Simulation summary

beta-LaS2, temperature: 600 K
functional: DFT-r2SCAN
κ_L along a: 1.6 W/(m·K)
κ_lat (b axis): 1.3 W/(m·K)
lattice thermal conductivity κ_l in the c direction: 1.6 W/(m·K)

Sr3Ga3NbSi2O14 in P321, at 600 K
functional: DFT-r2SCAN
κ_L along a: 1.2 W/(m·K)
κ_lat (b axis): 1.2 W/(m·K)
lattice thermal conductivity κ_l in the c direction: 1.5 W/(m·K)

Mg4Te3Se in R3m, #160, temperature: 300 K
functional: r2SCAN+rVV10
κ_L along a: 9.9 W/(m·K)
κ_lat (b axis): 9.9 W/(m·K)
lattice thermal conductivity κ_l in the c direction: 7.9 W/(m·K)

GaAlSbAs in R3m, at 300 K
functional: r2SCAN+rVV10
κ_L along a: 29 W/(m·K)
κ_lat (b axis): 29 W/(m·K)
lattice thermal conductivity κ_l in the c direction: 28 W/(m·K)

SnCdAsP in R3m, #160, temperature: 600 K
functional: r2SCAN+rVV10
remark: metallic, and in good metals electrons carry most of the heat; the lattice part leaves out scattering by electrons, so may be too high
κ_L along a: 4.7 W/(m·K)
κ_lat (b axis): 4.7 W/(m·K)
lattice thermal conductivity κ_l in the c direction: 2.9 W/(m·K)

InCdPS in R3m, #160, temperature: 300 K
functional: r2SCAN+rVV10
κ_L along a: 18 W/(m·K)
κ_lat (b axis): 18 W/(m·K)
lattice thermal conductivity κ_l in the c direction: 16 W/(m·K)

NiMg3O4 in Cmmm, #65, temperature: 300 K
functional: r2SCAN+U
lattice thermal conductivity: 33 W/(m·K)
k_L (no isotope scattering): 35 W/(m·K)
lattice contribution to the thermal conductivity with 100 nm grains: 16 W/(m·K)
lattice heat diffusivity: 9.7 mm²/s
constant-volume heat capacity: 3.37 MJ/(m³ K)
anharmonic linewidth/frequency (heat-capacity-weighted, %): 0.90

Y2GeO7C in P-1, #2, temperature: 300 K
functional: DFT-r2SCAN
κ_L along a: 3.9 W/(m·K)
κ_lat (b axis): 3.3 W/(m·K)
lattice thermal conductivity κ_l in the c direction: 3.3 W/(m·K)